Simulation summary

Crystal  Symmetry  Method  Result  expt.
high-pressure orthorhombic FeP4  -  r²SCAN  ρ_calc 4.24 g cm⁻³; energy above the convex hull of competing phases 27 meV atom⁻¹; cohesive energy 3.97 eV atom⁻¹  density = 4.22 g/cm³ (orthorhombic high-pressure (p), 298 K, X-ray density)
rhombohedral AlO(OH)  R3m  r²SCAN+D4, at 0 K, by one route  spontaneous polarization 40.0 μC cm⁻²  -